{"formula": "Li4PdP2S8", "sg": "P-1", "xc": "r2SCAN", "number of 4d electrons per palladium atom in filled states": 8.9, "centroid of the occupied Pd 4d PDOS (E_VBM = 0) [eV]": -2.14, "number of 3p electrons per phosphorus atom in filled states": 2.8, "number of 3p electrons per sulfur atom in filled states": 4.7, "centroid of the occupied S 3p PDOS (E_VBM = 0) [eV]": -2.60}
{"formula": "K5NbO5", "sg": "C2/c", "xc": "r2SCAN", "number of 3p electrons per potassium atom in filled states": 6.0, "centroid of the occupied K 3p PDOS (E_VBM = 0) [eV]": -12.71, "number of 4d electrons per niobium atom in filled states": 2.7, "centroid of the occupied Nb 4d PDOS (E_VBM = 0) [eV]": -2.71, "number of 2p electrons per oxygen atom in filled states": 5.1, "centroid of the occupied O 2p PDOS (E_VBM = 0) [eV]": -1.32}
{"formula": "Gd2Cu2O2TeSe", "sg": "P4mm", "xc": "r2SCAN", "number of 5d electrons per gadolinium atom in filled states": 1.4, "centroid of the occupied Gd 5d PDOS (E_VBM = 0) [eV]": -4.61, "number of 4f electrons per gadolinium atom in filled states": 7.1, "centroid of the occupied Gd 4f PDOS (E_VBM = 0) [eV]": -5.06, "number of 3d electrons per copper atom in filled states": 9.8, "centroid of the occupied Cu 3d PDOS (E_VBM = 0) [eV]": -2.41}
{"formula": "Ba2La4Sb3N2", "sg": "I4/mmm", "xc": "r²SCAN+rVV10", "number of 5s electrons per antimony atom in filled states": 1.6, "occupied Sb 5s band center relative to the Fermi level [eV]": -8.97, "number of 5p electrons per antimony atom in filled states": 4.1, "occupied Sb 5p band center relative to the Fermi level [eV]": -2.14, "number of 2p electrons per nitrogen atom in filled states": 4.0, "occupied N 2p band center relative to the Fermi level [eV]": -2.41}
{"formula": "Na2UI6", "sg": "R-3", "xc": "r²SCAN+rVV10", "number of 6d electrons per uranium atom in filled states": 2.3, "number of 5f electrons per uranium atom in filled states": 2.9, "centroid of the occupied U 5f PDOS (E_VBM = 0) [eV]": -0.56, "number of 5p electrons per iodine atom in filled states": 5.3, "centroid of the occupied I 5p PDOS (E_VBM = 0) [eV]": -1.81}
{"formula": "LaNi", "sg": "Pnma", "xc": "r2SCAN", "number of 5d electrons per lanthanum atom in filled states": 2.4, "occupied La 5d band center relative to the Fermi level [eV]": -1.91, "number of 4f electrons per lanthanum atom in filled states": 0.2, "occupied La 4f band center relative to the Fermi level [eV]": -1.52, "number of 3d electrons per nickel atom in filled states": 8.9, "occupied Ni 3d band center relative to the Fermi level [eV]": -1.74}
{"formula": "HoRhIn", "sg": "P-62m", "xc": "r2SCAN", "number of 5d electrons per holmium atom in filled states": 2.0, "occupied Ho 5d band center relative to the Fermi level [eV]": -2.41, "number of 4d electrons per rhodium atom in filled states": 8.5, "occupied Rh 4d band center relative to the Fermi level [eV]": -2.27, "number of 5s electrons per indium atom in filled states": 1.1, "occupied In 5s band center relative to the Fermi level [eV]": -6.04}
{"formula": "BaSr3", "sg": "P4/mmm", "xc": "r2SCAN", "number of 5p electrons per barium atom in filled states": 6.0, "occupied Ba 5p band center relative to the Fermi level [eV]": -14.59}
{"formula": "Ta2Nb4C3S3", "sg": "C2/c", "xc": "r2SCAN", "number of 3p electrons per sulfur atom in filled states": 4.6, "occupied S 3p band center relative to the Fermi level [eV]": -5.87}
{"formula": "ScIrPdZn", "sg": "F-43m", "xc": "r2SCAN", "number of 3d electrons per scandium atom in filled states": 1.9, "occupied Sc 3d band center relative to the Fermi level [eV]": -2.91, "number of 5d electrons per iridium atom in filled states": 8.3, "occupied Ir 5d band center relative to the Fermi level [eV]": -2.59, "number of 4d electrons per palladium atom in filled states": 9.3, "occupied Pd 4d band center relative to the Fermi level [eV]": -3.65}
{"formula": "Ba2CaYCo8O14", "sg": "P1", "xc": "r²SCAN+U", "number of 2p electrons per oxygen atom in filled states": 5.2, "centroid of the occupied O 2p PDOS (E_VBM = 0) [eV]": -3.23}
{"formula": "Hf2ZrIr", "sg": "P4/mmm", "xc": "r2SCAN", "number of 5d electrons per hafnium atom in filled states": 2.9, "occupied Hf 5d band center relative to the Fermi level [eV]": -2.31, "number of 4d electrons per zirconium atom in filled states": 3.2, "occupied Zr 4d band center relative to the Fermi level [eV]": -1.26, "number of 5d electrons per iridium atom in filled states": 8.0, "occupied Ir 5d band center relative to the Fermi level [eV]": -3.46}
{"formula": "Ca5ScZn6", "sg": "Cmmm", "xc": "r2SCAN", "number of 3d electrons per scandium atom in filled states": 2.3, "occupied Sc 3d band center relative to the Fermi level [eV]": -1.28, "number of 3d electrons per zinc atom in filled states": 10, "occupied Zn 3d band center relative to the Fermi level [eV]": -7.18}
{"formula": "Hf2NiIr", "sg": "P2_1/m", "xc": "r2SCAN", "number of 5d electrons per hafnium atom in filled states": 3.0, "occupied Hf 5d band center relative to the Fermi level [eV]": -2.68, "number of 3d electrons per nickel atom in filled states": 8.8, "occupied Ni 3d band center relative to the Fermi level [eV]": -2.05, "number of 5d electrons per iridium atom in filled states": 8.0, "occupied Ir 5d band center relative to the Fermi level [eV]": -3.31}
{"formula": "C19H12CoN4O4", "sg": "Cc", "xc": "r²SCAN+rVV10", "number of 3d electrons per cobalt atom in filled states": 7.2, "centroid of the occupied Co 3d PDOS (E_VBM = 0) [eV]": -2.04, "number of 2p electrons per carbon atom in filled states": 2.5, "centroid of the occupied C 2p PDOS (E_VBM = 0) [eV]": -5.81, "number of 2p electrons per oxygen atom in filled states": 4.7, "centroid of the occupied O 2p PDOS (E_VBM = 0) [eV]": -4.01}
{"formula": "Pt6Sn2B", "sg": "C2/m", "xc": "r2SCAN", "number of 5d electrons per platinum atom in filled states": 9.0, "occupied Pt 5d band center relative to the Fermi level [eV]": -3.74, "number of 5s electrons per tin atom in filled states": 1.5, "occupied Sn 5s band center relative to the Fermi level [eV]": -8.10, "number of 5p electrons per tin atom in filled states": 2.4, "occupied Sn 5p band center relative to the Fermi level [eV]": -4.99}
{"formula": "Cs2Tl3Pb", "sg": "C2/c", "xc": "r2SCAN", "number of 6s electrons per lead atom in filled states": 1.7, "occupied Pb 6s band center relative to the Fermi level [eV]": -8.03, "number of 6p electrons per lead atom in filled states": 2.6, "occupied Pb 6p band center relative to the Fermi level [eV]": -1.78}
{"formula": "antiperovskite Y3SnC", "xc": "r2SCAN", "number of 4d electrons per yttrium atom in filled states": 2.0, "number of 5s electrons per tin atom in filled states": 1.4, "occupied Sn 5s band center relative to the Fermi level [eV]": -7.85, "number of 5p electrons per tin atom in filled states": 3.2, "occupied Sn 5p band center relative to the Fermi level [eV]": -2.54, "number of 2p electrons per carbon atom in filled states": 3.4}
{"formula": "Ba2Pd4Al3", "sg": "Cmce", "xc": "r2SCAN", "number of 5p electrons per barium atom in filled states": 5.9, "occupied Ba 5p band center relative to the Fermi level [eV]": -13.53, "number of 4d electrons per palladium atom in filled states": 9.4, "occupied Pd 4d band center relative to the Fermi level [eV]": -3.33, "number of 3p electrons per aluminum atom in filled states": 2.3, "occupied Al 3p band center relative to the Fermi level [eV]": -2.76}
{"formula": "Tl2Ga2Te3", "sg": "C2/m", "xc": "r²SCAN+rVV10", "number of 6s electrons per thallium atom in filled states": 1.9, "occupied Tl 6s band center relative to the Fermi level [eV]": -5.82, "number of 6p electrons per thallium atom in filled states": 1.1, "number of 4s electrons per gallium atom in filled states": 1.2, "occupied Ga 4s band center relative to the Fermi level [eV]": -7.42, "number of 4p electrons per gallium atom in filled states": 1.9}
{"formula": "β′-AgZn", "sg": "Pm-3m", "xc": "r2SCAN", "number of 4d electrons per silver atom in filled states": 9.9, "occupied Ag 4d band center relative to the Fermi level [eV]": -5.42, "number of 3d electrons per zinc atom in filled states": 10, "occupied Zn 3d band center relative to the Fermi level [eV]": -7.85}
{"formula": "TlPuSe4", "sg": "P4/nbm", "xc": "r²SCAN+rVV10", "number of 6s electrons per thallium atom in filled states": 1.9, "centroid of the occupied Tl 6s PDOS (E_VBM = 0) [eV]": -4.92, "number of 6p electrons per thallium atom in filled states": 0.9, "number of 6d electrons per plutonium atom in filled states": 2.2, "number of 5f electrons per plutonium atom in filled states": 5.3, "centroid of the occupied Pu 5f PDOS (E_VBM = 0) [eV]": -1.01}
{"formula": "C7H13EuN2O12", "sg": "P-1", "xc": "r²SCAN+rVV10", "number of 2p electrons per nitrogen atom in filled states": 3.3, "centroid of the occupied N 2p PDOS (E_VBM = 0) [eV]": -3.94, "number of 1s electrons per hydrogen atom in filled states": 0.4, "centroid of the occupied H 1s PDOS (E_VBM = 0) [eV]": -6.75, "number of 5d electrons per europium atom in filled states": 1.2, "centroid of the occupied Eu 5d PDOS (E_VBM = 0) [eV]": -3.90}
{"formula": "Y2Fe9Al8", "sg": "R-3m", "xc": "r2SCAN", "number of 4d electrons per yttrium atom in filled states": 2.4, "occupied Y 4d band center relative to the Fermi level [eV]": -2.25, "number of 3d electrons per iron atom in filled states": 6.8, "occupied Fe 3d band center relative to the Fermi level [eV]": -2.36, "number of 3p electrons per aluminum atom in filled states": 2.4, "occupied Al 3p band center relative to the Fermi level [eV]": -3.30}
{"formula": "Mg3ZrCu8", "sg": "P3m1", "xc": "r2SCAN", "number of 4d electrons per zirconium atom in filled states": 3.5, "occupied Zr 4d band center relative to the Fermi level [eV]": -2.28, "number of 3d electrons per copper atom in filled states": 9.8, "occupied Cu 3d band center relative to the Fermi level [eV]": -3.22}
{"formula": "Mg3Ag12Al", "sg": "P4/mmm", "xc": "r2SCAN", "number of 4d electrons per silver atom in filled states": 9.9, "occupied Ag 4d band center relative to the Fermi level [eV]": -5.16, "number of 3p electrons per aluminum atom in filled states": 2.7, "occupied Al 3p band center relative to the Fermi level [eV]": -3.40}
{"formula": "C8H12Cl2N2O2", "sg": "P-1", "xc": "r²SCAN+rVV10", "number of 2p electrons per carbon atom in filled states": 2.6, "centroid of the occupied C 2p PDOS (E_VBM = 0) [eV]": -5.39, "number of 1s electrons per hydrogen atom in filled states": 0.7, "centroid of the occupied H 1s PDOS (E_VBM = 0) [eV]": -5.41, "number of 2p electrons per oxygen atom in filled states": 4.7, "centroid of the occupied O 2p PDOS (E_VBM = 0) [eV]": -2.83}
{"formula": "Fe4Pd5Au", "sg": "P4/mmm", "xc": "r2SCAN", "number of 3d electrons per iron atom in filled states": 6.5, "occupied Fe 3d band center relative to the Fermi level [eV]": -3.30, "number of 4d electrons per palladium atom in filled states": 9.3, "occupied Pd 4d band center relative to the Fermi level [eV]": -3.30, "number of 5d electrons per gold atom in filled states": 9.7, "occupied Au 5d band center relative to the Fermi level [eV]": -4.40}
{"formula": "Y2AuTe", "sg": "Cmcm", "xc": "r²SCAN+rVV10", "number of 4d electrons per yttrium atom in filled states": 2.1, "occupied Y 4d band center relative to the Fermi level [eV]": -2.63, "number of 5d electrons per gold atom in filled states": 9.5, "occupied Au 5d band center relative to the Fermi level [eV]": -5.03, "number of 5s electrons per tellurium atom in filled states": 1.6, "occupied Te 5s band center relative to the Fermi level [eV]": -12.45}
{"formula": "LiBaNpN3", "sg": "Cmcm", "xc": "r2SCAN", "number of 5p electrons per barium atom in filled states": 5.9, "centroid of the occupied Ba 5p PDOS (E_VBM = 0) [eV]": -12.36, "number of 6d electrons per neptunium atom in filled states": 2.0, "centroid of the occupied Np 6d PDOS (E_VBM = 0) [eV]": -2.87, "number of 5f electrons per neptunium atom in filled states": 3.8, "centroid of the occupied Np 5f PDOS (E_VBM = 0) [eV]": -1.22}
{"formula": "TaNb6Zn", "sg": "Amm2", "xc": "r2SCAN", "number of 5d electrons per tantalum atom in filled states": 4.0, "occupied Ta 5d band center relative to the Fermi level [eV]": -1.88, "number of 4d electrons per niobium atom in filled states": 4.3, "occupied Nb 4d band center relative to the Fermi level [eV]": -1.84, "number of 3d electrons per zinc atom in filled states": 9.9, "occupied Zn 3d band center relative to the Fermi level [eV]": -7.16}
{"formula": "NdIrGe2", "sg": "Immm", "xc": "r2SCAN", "number of 4p electrons per germanium atom in filled states": 2.7, "occupied Ge 4p band center relative to the Fermi level [eV]": -3.18}